DFT results

According to r2SCAN+U, orthorhombic gadolinium nickelate (space group Pnma) (remark: In frozen waves, with the same functional and other k-points, the mode nearest to the one at 321i cm⁻¹ lies at 257i, so that frequency is doubtful) has a bulk modulus of 178 GPa.